DFT results

La2O3(110) [Ia-3]/Au(110) [Fm-3m] interface
functional: r2SCAN+rVV10
remark: an idealized interface; this method failed its lab check
relaxed-ion inverse interface capacitance: -0.6 m²/F
interface contribution to EOT (relaxed ions): -0.2 Å